DFT results

When cubic CoGaSn (F-43m) is calculated with DFT-HSE06 (remark: doubtful: it includes the strain energy of another functional's geometry), the formation energy is 0.1 eV/atom.
When orthorhombic CaPd2Zn5 (Immm) is calculated with DFT-r2SCAN, the formation energy is -0.4 eV/atom.
When monoclinic C9H18N2O4 (P2_1) is calculated with r2SCAN+rVV10, the formation energy is -0.4 eV/atom.
We ran DFT-r2SCAN on Na2InCrSe4 (P2/m) and found that its formation energy is -1.0 eV/atom.
We ran DFT-HSE06 on hexagonal LaRh2 (P6_3/mmc) (remark: doubtful: it includes the strain energy of another functional's geometry) and found that its formation energy is -0.8 eV/atom.
We ran DFT-r2SCAN on Ta2W2Ru (I4/mmm) and found that its formation energy is -0.2 eV/atom.
We ran DFT (LDA) on AuIn2 (I4/mcm) (remark: doubtful: it includes the strain energy of another functional's geometry) and found that its formation energy is -0.2 eV/atom. As measured, AuIn2 (Fm-3m) has a formation enthalpy of -18 kcal/mol (298.15 K).
We ran DFT-r2SCAN on rhombohedral TlBa2ReO6 (R-3) and found that its formation energy is -2.2 eV/atom.